Compound  Space group  Functional  Remark  Result
C3 Si5  P-43m  DFT-PBEsol  -  volume of the conventional unit cell (8 atoms) 99.85 Å³; volume per atom 12.48 Å³
In3Al3P4As2  P3m1  DFT-PBEsol  -  unit cell volume (Z = 1) 283.7 Å³; volume per atom 23.64 Å³
Ti3Ir2NiGa3 intermetallic  P-62m  DFT-r2SCAN  -  cell volume 130.9 Å³; number of atoms in the cell 9
RhCuAl4  Cmmm  SevenNet-0 (machine-learned potential)  -  conventional cell volume (12 atoms) 198.7 Å³
palladium silver oxide (PdAg2O)  Cmcm  DFT-PBEsol  -  unit cell volume (16 atoms) 229.1 Å³
B11 TiAg  P4/nmm  DFT-PBEsol  -  unit-cell volume 66.29 Å³; number of atoms in the cell 4; volume per atom 16.57 Å³
Au3Pd3In2Sn intermetallic  P3m1  SevenNet-0 (machine-learned potential)  -  conventional cell volume (Z = 1) 178.1 Å³
scandium indium aluminum oxide (ScIn2AlO6)  P-6m2  DFT-PBE  -  unit-cell volume (Z = 1) 122.0 Å³; volume per atom 12.20 Å³
Cs2ZnGe3Te8  P212121  PBE+D3  -  unit cell volume 1966 Å³; number of atoms in the cell 56
iron cobalt aluminum germanide (Fe2Co4AlGe)  P4/mmm  DFT-r2SCAN  -  unit cell volume 91.52 Å³; number of formula units Z 1
indium(II) telluride (InTe)  R3m  r²SCAN+D4  -  cell volume V (hexagonal axes, 12 atoms) 435.9 Å³
MoBr3  Pmmn  HSEsol  -  unit cell volume (16 atoms) 497.6 Å³
As1 P1 Zr1  C2/m  DFT-r2SCAN  -  cell volume V 229.7 Å³; number of formula units Z 4; volume per atom 19.14 Å³
C1 Cr1 Mo1 N1  P-6m2  PET-MAD-S 1.6 (machine-learned potential)  -  volume of the unit cell (8 atoms) 74.20 Å³
CuAu-I GaAlAs2  -  GFN1-xTB (tight binding)  -  volume of the unit cell 91.21 Å³; number of formula units Z 1; volume per atom 22.80 Å³
CB4Cl6O  R3m  MACE-MPA-0+D3(BJ) (machine-learned potential)  doubtful: it relaxed to a cell whose proportions differ from the given one's by over 8%  unit cell volume (hexagonal axes) 783.7 Å³; number of atoms in the cell 36